HfTaIn4 [P4/mmm, no. 123]; rev-vdW-DF2; volume of the unit cell 135.7 Å³; number of atoms in the cell 6
In2Ga2AlAs5 [C2, no. 5]; MACE-MPA-0 (machine-learned potential); volume of the unit cell (40 atoms) 1040 Å³; volume per atom 26.00 Å³